{"compound": "Ta (100) (Im-3m) deposited on RuSb2 (101) (Pnnm)", "method": "r2SCAN+rVV10", "minimum distance across the interface d_min [Å]": 2.63, "interface dipole Δ [eV]": -0.98}
{"compound": "As (0001) (R-3m) deposited on SiB3 (110) (Imma)", "method": "r2SCAN+rVV10", "minimum distance across the interface d_min [Å]": 2.07, "interface dipole Δ [eV]": 0.16}
{"compound": "Hf2Te (001) (C2/m) deposited on Ge2Sb2Te5 (0001) (P-3m1)", "method": "r2SCAN+rVV10", "minimum distance across the interface d_min [Å]": 2.89, "interface dipole Δ [eV]": -0.79}
{"compound": "Zr2InN (0001) (P63/mmc) deposited on BN (110) (F-43m)", "method": "r2SCAN+rVV10", "minimum distance across the interface d_min [Å]": 2.14, "interface dipole Δ [eV]": -0.624}
{"compound": "SiC2N4 (110) (Pn-3m) deposited on Ca4P2O (001) (I4/mmm), coincidence cell 2", "method": "r2SCAN+rVV10", "minimum distance across the interface d_min [Å]": 1.88}
{"compound": "Fm-3m VH2(111) on Fm-3m SrO(100)", "method": "r2SCAN+rVV10", "minimum distance across the interface d_min [Å]": 2.00, "interface dipole Δ [eV]": 2.80}
{"compound": "Nb (110) (Im-3m) deposited on CuSbS2 (001) (Pnma)", "method": "r2SCAN+rVV10", "minimum distance across the interface d_min [Å]": 2.40, "interface dipole Δ [eV]": -0.417}
{"compound": "Zr (0001) (P63/mmc) deposited on CaNb2O6 (100) (Pbcn), coincidence cell 2", "method": "r2SCAN+rVV10", "minimum distance across the interface d_min [Å]": 2.18, "interface dipole Δ [eV]": 4.25}
{"compound": "Ti5Si4 (001) (P41212) deposited on TeO2 (101) (P41212)", "method": "r2SCAN+rVV10", "minimum distance across the interface d_min [Å]": 1.65, "interface dipole Δ [eV]": -0.91}
{"compound": "Ag (110) (Fm-3m) deposited on Al2TiO5 (010) (Cmcm)", "method": "r2SCAN+rVV10", "minimum distance across the interface d_min [Å]": 2.26, "interface dipole Δ [eV]": -0.52}
{"compound": "Pd7Se4 (100) (P21212) deposited on ZnGeP2 (100) (I-42d)", "method": "r2SCAN+rVV10", "minimum distance across the interface d_min [Å]": 2.31, "interface dipole Δ [eV]": 0.04}
{"compound": "Pmmn Ag3Sn(001) on Pbam PbZrO3(011)", "method": "r2SCAN+rVV10", "minimum distance across the interface d_min [Å]": 2.13, "interface dipole Δ [eV]": 0.486}
{"compound": "InGaSb2 (100) (P-4m2) [zincblende (110)] deposited on C (110) (Fd-3m)", "method": "r2SCAN+rVV10", "minimum distance across the interface d_min [Å]": 1.99}
{"compound": "SrPd2 (111) (Fd-3m) deposited on MoS2 (0001) (P63/mmc)", "method": "r2SCAN+rVV10", "minimum distance across the interface d_min [Å]": 2.57, "interface dipole Δ [eV]": -1.74}
{"compound": "Pm-3m AuZn(100) on Aea2 Si2CN4(100)", "method": "r2SCAN+rVV10", "minimum distance across the interface d_min [Å]": 1.95, "interface dipole Δ [eV]": -0.664}
{"compound": "Ir (100) (Fm-3m) deposited on GaN (11-20) (P63mc)", "method": "r2SCAN+rVV10", "minimum distance across the interface d_min [Å]": 2.12, "interface dipole Δ [eV]": 0.837}
{"compound": "YSi2 (001) (I41/amd) deposited on CuScO2 (11-20) (P63/mmc)", "method": "r2SCAN+rVV10", "minimum distance across the interface d_min [Å]": 1.81, "interface dipole Δ [eV]": 1.96}
{"compound": "PtSe2 (0001) (P-3m1) deposited on BaMg2Bi2 (0001) (P-3m1)", "method": "r2SCAN+rVV10", "minimum distance across the interface d_min [Å]": 2.73}
{"compound": "Hf (0001) (P63/mmc) deposited on ZnS (110) (F-43m)", "method": "r2SCAN+rVV10", "minimum distance across the interface d_min [Å]": 2.45, "interface dipole Δ [eV]": 0.516}
{"compound": "B6As (10-11) (R-3m) deposited on C (110) (Fd-3m)", "method": "r2SCAN+rVV10", "minimum distance across the interface d_min [Å]": 1.66}
{"compound": "Cu2CdGeTe4 (001) (I-42m) deposited on Si (100) (Fd-3m)", "method": "r2SCAN+rVV10", "minimum distance across the interface d_min [Å]": 2.26, "interface dipole Δ [eV]": 0.0422}
{"compound": "Mo (110) (Im-3m) deposited on CdCN2 (01-12) (R-3m)", "method": "r2SCAN+rVV10", "minimum distance across the interface d_min [Å]": 2.13, "interface dipole Δ [eV]": 1.16}
{"compound": "P-6m2 MoP(0001) on R3m GeTe(11-20)", "method": "r2SCAN+rVV10", "minimum distance across the interface d_min [Å]": 2.48, "interface dipole Δ [eV]": -0.0101}
{"compound": "PdTe2 (0001) (P-3m1) deposited on MgO (100) (Fm-3m)", "method": "r2SCAN+rVV10", "minimum distance across the interface d_min [Å]": 3.22, "interface dipole Δ [eV]": 0.650}